Formula	Symmetry	Method	Elastic constant (C11) [GPa]	Elastic constant (C12) [GPa]	Elastic constant (C13) [GPa]	Elastic constant (C22) [GPa]	Elastic constant (C23) [GPa]	Elastic constant (C33) [GPa]
monoclinic Tm$_{2}$Fe$_{2}$Si$_{2}$C	C2/m	r²SCAN	187	94.9	54.8	247	46.9	205